Computed values

Task: estimate the r2SCAN shifted to the HSE06 gap result for triclinic Gd4Hf3O12 in P-1, No. 2.
Answer: onset of direct absorption at 1 per μm 6.11 eV, theoretical onset above band gap 0.06 eV, onset of direct absorption at 10 per μm 6.44 eV, direct absorption at 589 nm 0.00 per μm and efficiency of an ideal solar cell 0.5 μm thick by direct absorption 0.0 %

Task: estimate the PBEsol result for monoclinic CdZnPbO4 in P2/m, No. 10.
Answer: reflectance at 589 nm 20.91 %, refractive index at 589 nm 2.566, extinction coefficient at 589 nm 0.512, refractive index at 193 nm 2.137 and extinction coefficient at 193 nm 1.066